DFT results

r2SCAN+rVV10 predicts that Rb2Pt2RhS4 (Fmmm) has a largest spin moment within a sphere of 0.57 μB.
DFT (r2SCAN) predicts that Cu4NiGe2S7 (C2) has a largest spin moment within a sphere of 1.20 μB.